Computed values

Ba2NiSbO6 (R-3m, No. 166) by r2SCAN meta-GGA → magnetisation with spins free to turn 0.00 T, lead of the lowest order, collinear or not, over parallel spins 17 meV per magnetic atom